First-principles data

TaMnBe (space group Imma) / r2SCAN / density 10.66 g/cm³ / cohesive energy 5.14 eV/atom / states at Fermi level 0.45 per eV per atom
B$_{2}$MnV$_{3}$ (space group Amm2, No. 38) / r2SCAN / density 6.15 g/cm³ / energy above competing phases 78 meV/atom / cohesive energy 5.55 eV/atom / states at Fermi level 0.35 per eV per atom
wurtzite-stannite CdCu$_{2}$S$_{4}$Si / r2SCAN+rVV10 / density 4.35 g/cm³ / energy above competing phases -16 meV/atom / cohesive energy 3.98 eV/atom; vs experiment: density 4.27 g/cm³ (orthorhombic, X-ray density)
rock-salt RbF (space group Fm-3m) / PBEsol / density 3.931 g/cm³ / mean distance to the nearest neighbour 2.805 Å / lattice constant a 5.609 Å / mean distance from the F site to its 6 nearest neighbours 2.805 Å; vs experiment: density 3.843 g/cm³ (rock salt, polycrystal), a = 5.63 Å (NaCl structure, x-ray diffraction)
ilmenite BiNaO$_{3}$ / r2SCAN+rVV10 / density 6.62 g/cm³ / energy above competing phases -10 meV/atom / cohesive energy 3.75 eV/atom; vs experiment: density 6.5 g/cm³ (given as relative density)
Ca$_{2}$GeN$_{4}$Si (space group Pc, No. 7) / r2SCAN / density 3.79 g/cm³ / energy above competing phases 13 meV/atom / cohesive energy 5.09 eV/atom
AlO$_{4}$Sb (space group Cmmm, No. 65) / r2SCAN / density 5.77 g/cm³ / energy above competing phases 7 meV/atom / cohesive energy 5.22 eV/atom
H$_{4}$K$_{2}$O$_{6}$Os (space group I4mm, No. 107) / r2SCAN+rVV10 / density 4.16 g/cm³ / energy above competing phases 101 meV/atom / cohesive energy 4.10 eV/atom
Ag$_{4}$K$_{2}$S$_{3}$ (space group P$\bar{4}$2m, No. 111) / PBE / density 2.36 g/cm³ / energy above competing phases 99 meV/atom / cohesive energy 2.76 eV/atom
Co$_{2}$H$_{12}$Mg$_{3}$Mn$_{2}$ (space group Pm, No. 6) / r2SCAN / density 3.43 g/cm³ / energy above competing phases 162 meV/atom / cohesive energy 2.65 eV/atom / states at Fermi level 0.16 per eV per atom
Hf2OSeS2 (space group Pmm2) / r2SCAN+rVV10 / density 6.90 g/cm³ / energy above competing phases 206 meV/atom / cohesive energy 6.24 eV/atom
Sc5Al3 (space group P63/mcm) / r2SCAN / density 2.89 g/cm³ / energy above competing phases 66 meV/atom / cohesive energy 4.20 eV/atom / states at Fermi level 1.23 per eV per atom
Bi$_{2}$Nb$_{5}$ (space group I4/mmm, No. 139) / r2SCAN / density 9.44 g/cm³ / cohesive energy 5.27 eV/atom / states at Fermi level 0.744 per eV per atom
As$_{4}$F$_{2}$Hf$_{2}$O$_{13}$ (space group C2, No. 5) / r2SCAN+rVV10 / density 4.51 g/cm³ / energy above competing phases 43 meV/atom / cohesive energy 5.23 eV/atom
CsLuMo2O8 (space group P-3m1) / r2SCAN / density 4.16 g/cm³ / energy above competing phases 8 meV/atom / cohesive energy 5.87 eV/atom
NaCl-type LaSe / r2SCAN+rVV10 / density 6.44 g/cm³ / energy above competing phases -128 meV/atom / cohesive energy 5.74 eV/atom / states at Fermi level 0.62 per eV per atom; vs experiment: cohesive energy 1062 kJ/mol, or 5.503 eV per atom (extrapolated to 0 K from high temperature, Knudsen effusion mass spectrometry)